DFT results

When the (110) facet of cupric selenide (CuSe) in No. 63 (Cu-terminated, with 2 Cu beneath) is calculated with r2SCAN, the Δz of surface Cu (positive away from the slab center) is -1.21 angstrom.
When CaSi7N10 in No. 7 is calculated with r2SCAN (remark: signs depend on the cell's orientation), the electronic contribution to the Pockels coefficient r33 is 0.04 pm/V, the electronic contribution to the Pockels coefficient r13 is 0.29 pm/V, the electronic contribution to the Pockels coefficient r53 is 0.07 pm/V, the electronic contribution to the Pockels coefficient r23 is -0.07 pm/V, the electronic contribution to the Pockels coefficient r11 is 0.26 pm/V and the electronic contribution to the Pockels coefficient r51 is 0.29 pm/V.
When β-sulfate of potash is calculated with r2SCAN, the ε_inf is 2.28, the ionic dielectric constant ε_ion is 3.94, the refractive index (RI) is 1.51, the optical anisotropy Δn is 0.006, the normal-incidence reflectance below the band gap is 0.041 and the electronic polarizability is 7.67 Å³ per formula unit. Experiment gives K2SO4 (Pnma) a refractive index of 1.495 (at 589 nm) and a size of the birefringence of 0.004.
We ran r2SCAN on V6Ga2C (vanadium gallium carbide) in No. 139 and found that its total magnetic moment per atom is 0.00 μB per atom.
We ran r²SCAN+rVV10 on CsTlGa2Br8 (cesium thallium gallium bromide) in No. 148 and found that its Cs 5p electron count per atom (filled states) is 6.0, its occupied Cs 5p band center relative to the valence band maximum is -6.58 eV, its Tl 6s electron count per atom (filled states) is 2.0, its occupied Tl 6s band center relative to the valence band maximum is -3.09 eV, its Tl 6p electron count per atom (filled states) is 0.7 and its Ga 4s electron count per atom (filled states) is 0.9.
When zinc monoxide (ZnO) in No. 160 is calculated with r2SCAN, the highest polar longitudinal optical phonon frequency is 563 cm^-1. Experiment gives ZnO (wurtzite, P63mc) a zone-centre LO phonon of 575 cm⁻¹ (single crystal, 298 K, A1, Raman scattering).
We ran evGW@r²SCAN on chalcopyrite-type zinc silicon diphosphide and found that its calculated max. energy gap near EF is 2.140 eV and its calculated energy gap between occupied and unoccupied states is 2.140 eV. Experimentally, it has a band gap of 2.07 eV (chalcopyrite, pseudodirect).
We ran r2SCAN on the Ca-Al compound CaAl5 in No. 191 and found that its optical dielectric constant (real part, 633 nm) is -16 and its imaginary part of the dielectric function at 633 nm is 25.
We ran r²SCAN with HSE06 band edges on oxygen substituting for nitrogen in Sr5Ge2N6 in No. 15 (8f (0.06, 0.46, 0.37), at equilibrium with the competing phases the host would decompose into) and found that its midgap formation energy is 0.60 eV.
We ran r²SCAN+rVV10 on a film of SrS (100) on MgO (100) and found that its work of separation per unit area is 0.404 J/m2, its d_min (film–substrate) is 2.92 angstrom and its interfacial dipole is -0.385 eV.
We ran r²SCAN+U on EuAg2SnS4 (europium silver tin sulfide) in No. 23 and found that its mean local plus induced spin moment per Eu atom is 6.99 μB.
We ran r²SCAN with HSE06 band edges on aluminum substituting for zinc in stannite CZSiS and found that its ZPL position for hole capture by a center of charge 0 is 2.29 eV, its relaxation energy for hole capture in charge state 0 is 0.25 eV, its average phonon energy for hole capture in charge state 0 is 41 meV, its lower bound to the Huang-Rhys S factor for hole capture at a centre in charge state 0 is 6.1, its classical hole capture barrier (q = 0) is 4.14 eV and its peak emission energy Eem for hole capture at charge 0 (if radiative) is 2.04 eV.